Pd on Ga2AsSb(001); r2SCAN meta-GGA; interfacial energy σ: -2.20 J/m^2
Mg30ZnMnO32 [P4/mmm]; HSE06 hybrid DFT; calculated energy band gap: 4.35 eV